Computed values

crystal, space group, measured, theory, result
rhombohedral Mg2FeSbO6, R3, -, r2SCAN+U, modulus of elasticity in shear 96.7 GPa; E 246 GPa; Poisson's ratio (μ) 0.27; ρ_calc 5.06 g cm⁻³; bulk modulus of elasticity 179 GPa; elastic anisotropy index Aᵁ 0.05
rhombohedral TlTbTe2, R-3m, "density 7.31 g/cm³ (α-NaFeO2 type, X-ray density)", r2SCAN+rVV10, modulus of elasticity in shear 22.1 GPa; E 55.1 GPa; Poisson's ratio (μ) 0.25; ρ_calc 7.52 g cm⁻³; bulk modulus of elasticity 36.2 GPa; elastic anisotropy index Aᵁ 1.4
tetragonal ScPd7As2, I4/mmm, -, DFT-r2SCAN, modulus of elasticity in shear 44.7 GPa; E 122 GPa; Poisson's ratio (μ) 0.37; ρ_calc 9.57 g cm⁻³; bulk modulus of elasticity 154 GPa; elastic anisotropy index Aᵁ 0.38
trigonal La2GdO3, P-3m1, -, DFT-r2SCAN, modulus of elasticity in shear 71.2 GPa; E 182 GPa; Poisson's ratio (μ) 0.28; ρ_calc 8.25 g cm⁻³; bulk modulus of elasticity 135 GPa; elastic anisotropy index Aᵁ 0.64
orthorhombic Tb2GeB2O8, Pbcn, -, DFT-r2SCAN, modulus of elasticity in shear 81.4 GPa; E 207 GPa; Poisson's ratio (μ) 0.27; ρ_calc 6.59 g cm⁻³; bulk modulus of elasticity 146 GPa; elastic anisotropy index Aᵁ 0.23
tetragonal PtAu2Zn, P4/mmm, -, DFT-r2SCAN, modulus of elasticity in shear 54.5 GPa; E 148 GPa; Poisson's ratio (μ) 0.36; ρ_calc 17.1 g cm⁻³; bulk modulus of elasticity 177 GPa; elastic anisotropy index Aᵁ 0.44
tetragonal Sc5MgCo4, P4/mmm, -, DFT-r2SCAN, modulus of elasticity in shear 53.2 GPa; E 130 GPa; Poisson's ratio (μ) 0.23; ρ_calc 4.67 g cm⁻³; bulk modulus of elasticity 78.3 GPa; elastic anisotropy index Aᵁ 0.14
tetragonal Fe3RhAl4, I4/mmm, -, DFT-r2SCAN, modulus of elasticity in shear 74 GPa; E 187 GPa
Ca5Bi3F, I4/mcm, -, r2SCAN+rVV10, modulus of elasticity in shear 26.7 GPa; E 65.7 GPa; Poisson's ratio (μ) 0.23; ρ_calc 5.45 g cm⁻³; bulk modulus of elasticity 40.6 GPa; elastic anisotropy index Aᵁ 0.19
hexagonal InHf4N3, P63/mmc, -, DFT-r2SCAN, modulus of elasticity in shear 122 GPa; E 304 GPa
rhombohedral LaZnAsO, R-3m, -, DFT-r2SCAN, modulus of elasticity in shear 47.7 GPa; E 122 GPa; Poisson's ratio (μ) 0.27; ρ_calc 6.29 g cm⁻³; bulk modulus of elasticity 89.9 GPa; elastic anisotropy index Aᵁ 0.14
tetragonal Sc2CuGa, P4/mmm, -, DFT-r2SCAN, modulus of elasticity in shear 50.5 GPa; E 128 GPa; Poisson's ratio (μ) 0.27; ρ_calc 5.19 g cm⁻³; bulk modulus of elasticity 91.1 GPa; elastic anisotropy index Aᵁ 0.63
tetragonal MgMnGa4Se8, P-4, -, r2SCAN+rVV10, modulus of elasticity in shear 21.8 GPa; E 55.5 GPa; Poisson's ratio (μ) 0.27; ρ_calc 4.72 g cm⁻³; bulk modulus of elasticity 40.9 GPa; elastic anisotropy index Aᵁ 1.2
tetragonal Ca4AuSn3, P4/mmm, -, DFT-r2SCAN, modulus of elasticity in shear 26.4 GPa; E 66.4 GPa; Poisson's ratio (μ) 0.26; ρ_calc 5.52 g cm⁻³; bulk modulus of elasticity 45.7 GPa; elastic anisotropy index Aᵁ 0.06
orthorhombic Tm(OH)2Cl, Pnma, -, r2SCAN+rVV10, modulus of elasticity in shear 38.9 GPa; E 97.5 GPa; Poisson's ratio (μ) 0.25; ρ_calc 5.89 g cm⁻³; bulk modulus of elasticity 62.3 GPa; elastic anisotropy index Aᵁ 0.72
tetragonal SrY3Ag4, P4/mmm, -, DFT-r2SCAN, modulus of elasticity in shear 24.6 GPa; E 65.0 GPa; Poisson's ratio (μ) 0.32; ρ_calc 6.54 g cm⁻³; bulk modulus of elasticity 59.4 GPa; elastic anisotropy index Aᵁ 0.07
hexagonal Sc2SiTe, P63/mmc, -, DFT-r2SCAN, modulus of elasticity in shear 45 GPa; E 113 GPa
TaMnRuSi, F-43m, -, DFT-r2SCAN, modulus of elasticity in shear 135 GPa; E 348 GPa; Poisson's ratio (μ) 0.29; ρ_calc 11.4 g cm⁻³; bulk modulus of elasticity 274 GPa; elastic anisotropy index Aᵁ 0.04
monoclinic Li8Mn3Sn4O15, Cm, -, r2SCAN+U, modulus of elasticity in shear 45 GPa; E 117 GPa
tetragonal YMnRuSi2, I-4m2, -, DFT-r2SCAN, modulus of elasticity in shear 88.3 GPa; E 220 GPa; Poisson's ratio (μ) 0.24; ρ_calc 6.14 g cm⁻³; bulk modulus of elasticity 144 GPa; elastic anisotropy index Aᵁ 0.13
triclinic C12H10Cl2N2, P-1, -, r2SCAN+rVV10, modulus of elasticity in shear 4.7 GPa; E 12.7 GPa; Poisson's ratio (μ) 0.34; ρ_calc 1.64 g cm⁻³; bulk modulus of elasticity 12.4 GPa; elastic anisotropy index Aᵁ 8.3
triclinic MgTa4N3, P-1, -, DFT-r2SCAN, modulus of elasticity in shear 104 GPa; E 274 GPa
monoclinic Na2RuO3, C2/m, -, DFT-r2SCAN, modulus of elasticity in shear 63 GPa; E 159 GPa
double perovskite Mn2FeSbO6, -, -, r2SCAN+U, modulus of elasticity in shear 86 GPa; E 223 GPa